Calculated properties

| compound | symmetry | functional | remark | result |
|---|---|---|---|---|
| GaAlSb<sub>2</sub> | R3m | r2SCAN+rVV10 | - | ρ 4.90 g/cm³; signed distance to the hull of all other phases (positive above) 3 meV atom⁻¹; E<sub>coh</sub> 3.31 eV per atom |
| Pt<sub>3</sub>AlO<sub>2</sub> | P-3m1 | DFT-r2SCAN | - | ρ 14.81 g/cm³; E<sub>coh</sub> 5.80 eV per atom; DOS at the Fermi level 0.638 per eV per atom |
| IrInO<sub>4</sub> | I4<sub>1</sub>md | DFT-r2SCAN | - | ρ 8.764 g/cm³; average nearest-neighbor distance ⟨d<sub>NN</sub>⟩ 1.956 angstrom; a-axis length 6.566 angstrom; c-axis length 6.522 angstrom; mean In-site bond distance (CN = 6) 2.127 angstrom |
| MgMn<sub>2</sub>MoO<sub>6</sub> | Ibca | r2SCAN+U | - | ρ 4.93 g/cm³; signed distance to the hull of all other phases (positive above) 40 meV atom⁻¹; DOS at the Fermi level 0.02 per eV per atom |
| amorphous Ge<sub>22</sub>Sb<sub>18</sub>Se<sub>60</sub> | - | r2SCAN+rVV10 | a learned potential made the glass | mass density 4.722 g/cm³; elastic modulus (E) 20.168 GPa; mean coordination number ⟨r⟩ 2.667; mean nearest-neighbour bond distance 2.504 angstrom; E<sub>form</sub> -0.185 eV per atom |
| TiFe<sub>5</sub> | F-43m | DFT-r2SCAN | doubtful | ρ 7.083 g/cm³; average nearest-neighbor distance ⟨d<sub>NN</sub>⟩ 2.518 angstrom; a-axis length 6.744 angstrom; average distance from the Fe site to its first coordination shell 2.561 angstrom |
| ZnRhTeO6 | P-31c | DFT-r2SCAN | - | ρ 6.51 g/cm³ |
| Mn<sub>2</sub>CuGa | P4/mmm | DFT-r2SCAN | - | ρ 7.37 g/cm³; signed distance to the hull of all other phases (positive above) 43 meV atom⁻¹; E<sub>coh</sub> 3.44 eV per atom; DOS at the Fermi level 0.41 per eV per atom |